FeMn2V (F-43m) by r2SCAN -> unit cell volume 219.7 Å³, number of atoms in the cell 16, volume per atom 13.73 Å³
AsNa6O8P (P23) by r2SCAN -> unit cell volume (Z = 1) 211.4 Å³